First-principles data

Task: estimate the DFT (r2SCAN) result for Ta1 W1 (C2/m).
Answer: n(Ta 5d) per atom summed over filled states 4.0, mean energy of the filled tantalum 5d states measured from the Fermi level -2.02 eV, n(W 5d) per atom summed over filled states 5.0 and mean energy of the filled tungsten 5d states measured from the Fermi level -2.30 eV

Task: estimate the HSE06 with spin–orbit coupling result for mobile holes (h⁺) in strontium metagermanate (SrGeO3) (C2/c).
Answer: Seebeck coefficient at 600 K and a carrier concentration of 1e+18 cm⁻³ 768 μV/K, Seebeck coefficient at 600 K and a carrier concentration of 1e+19 cm⁻³ 570 μV/K, Seebeck coefficient at 600 K and a carrier concentration of 1e+20 cm⁻³ 372 μV/K and Seebeck coefficient at 600 K and a carrier concentration of 1e+21 cm⁻³ 177 μV/K